DFT results

According to r²SCAN, monoclinic Ti$_2$CoIn [C2/m] has an energy above hull of 84 meV/atom, a cohesive energy of 4.37 eV/atom, a states at Fermi level of 0.71 per eV per atom, an unenhanced Sommerfeld coefficient of 6.68 mJ/(mol K²) and a density of 6.69 g/cm³. At the r²SCAN level, tetragonal Y$_3$Ni$_2$Cu [P4/mmm] shows an energy above hull of 52 meV/atom, a cohesive energy of 4.54 eV/atom, a states at Fermi level of 0.65 per eV per atom, an unenhanced Sommerfeld coefficient of 9.18 mJ/(mol K²) and a density of 6.30 g/cm³. According to r²SCAN, LaCu2Ga [P63/mmc] has an energy above hull of 47 meV/atom, a cohesive energy of 3.99 eV/atom, a states at Fermi level of 0.76 per eV per atom, an unenhanced Sommerfeld coefficient of 7.20 mJ/(mol K²) and a density of 7.14 g/cm³. At the r2SCAN+U+rVV10 level, cubic Ag$_4$MnCl$_6$F [F-43m] shows an energy above hull of 193 meV/atom, a states at Fermi level of 0.38 per eV per atom, an unenhanced Sommerfeld coefficient of 10.7 mJ/(mol K²) and a density of 3.74 g/cm³. At the r²SCAN level, Sr2IrPtSn4 [Amm2] shows an energy above hull of 9 meV/atom, a cohesive energy of 4.38 eV/atom, a states at Fermi level of 0.36 per eV per atom, an unenhanced Sommerfeld coefficient of 6.88 mJ/(mol K²), a density of 8.68 g/cm³ and a formation energy with spin-orbit coupling of -0.686 eV/atom. At the r²SCAN level, orthorhombic LuNiGa$_2$ [Cmcm] shows an energy above hull of 0.0 meV/atom, a cohesive energy of 4.35 eV/atom, a states at Fermi level of 0.33 per eV per atom, an unenhanced Sommerfeld coefficient of 3.12 mJ/(mol K²) and a density of 9.55 g/cm³. According to r²SCAN, rhombohedral Hf$_2$PtAl$_3$ [R-3m] has an energy above hull of 9 meV/atom, a cohesive energy of 5.69 eV/atom, a states at Fermi level of 0.35 per eV per atom, an unenhanced Sommerfeld coefficient of 4.98 mJ/(mol K²), a density of 10.42 g/cm³ and a formation energy with spin-orbit coupling of -0.823 eV/atom. According to r²SCAN, cubic Lu$_4$NiGa$_{12}$ [Im-3m] has an energy above hull of 0.0 meV/atom, a cohesive energy of 3.84 eV/atom, a states at Fermi level of 0.16 per eV per atom, an unenhanced Sommerfeld coefficient of 6.5 mJ/(mol K²) and a density of 8.97 g/cm³. According to r2SCAN+rVV10, monoclinic BaAgTeSe$_3$ [P2$_1$/m] has an energy above hull of 111 meV/atom, a cohesive energy of 3.44 eV/atom, a states at Fermi level of 0.20 per eV per atom, an unenhanced Sommerfeld coefficient of 2.82 mJ/(mol K²), a density of 6.05 g/cm³ and a formation energy with spin-orbit coupling of -0.768 eV/atom. According to r²SCAN, orthorhombic ScAuGaAl [Pmmm] has an energy above hull of 106 meV/atom, a cohesive energy of 4.06 eV/atom, a states at Fermi level of 0.36 per eV per atom, an unenhanced Sommerfeld coefficient of 3.40 mJ/(mol K²), a density of 8.16 g/cm³ and a formation energy with spin-orbit coupling of -0.603 eV/atom. At the r²SCAN level, YIrP [P213] shows an energy above hull of 0.0 meV/atom, a cohesive energy of 6.24 eV/atom, a states at Fermi level of 0.18 per eV per atom, an unenhanced Sommerfeld coefficient of 1.26 mJ/(mol K²), a density of 9.05 g/cm³ and a formation energy with spin-orbit coupling of -1.346 eV/atom. According to r2SCAN+rVV10, rhombohedral La$_8$As$_4$P$_3$S [R-3m] has an energy above hull of 4 meV/atom, a cohesive energy of 5.67 eV/atom, a states at Fermi level of 0.18 per eV per atom, an unenhanced Sommerfeld coefficient of 6.7 mJ/(mol K²) and a density of 5.65 g/cm³. At the r²SCAN level, tetragonal Nb$_5$GaAs$_2$ [I4/mcm] shows an energy above hull of 0.0 meV/atom, a cohesive energy of 5.70 eV/atom, a states at Fermi level of 0.45 per eV per atom, an unenhanced Sommerfeld coefficient of 8.48 mJ/(mol K²) and a density of 8.58 g/cm³. At the r²SCAN level, tetragonal Sr$_2$CaMg$_3$Sn$_4$ [P-4m2] shows an energy above hull of 93 meV/atom, a cohesive energy of 2.91 eV/atom, a states at Fermi level of 0.29 per eV per atom, an unenhanced Sommerfeld coefficient of 6.8 mJ/(mol K²), a density of 4.27 g/cm³ and a formation energy with spin-orbit coupling of -0.525 eV/atom. At the r²SCAN level, monoclinic Sr$_6$Ag$_2$Au [P2$_1$/c] shows an energy above hull of 25 meV/atom, a cohesive energy of 2.52 eV/atom, a states at Fermi level of 0.73 per eV per atom, an unenhanced Sommerfeld coefficient of 15.57 mJ/(mol K²), a density of 4.33 g/cm³ and a formation energy with spin-orbit coupling of -0.306 eV/atom. According to r²SCAN, Ti8Rh7Al15 [Imm2] has an energy above hull of 0.0 meV/atom, a cohesive energy of 5.15 eV/atom, a states at Fermi level of 0.54 per eV per atom, an unenhanced Sommerfeld coefficient of 37.8 mJ/(mol K²) and a density of 5.58 g/cm³.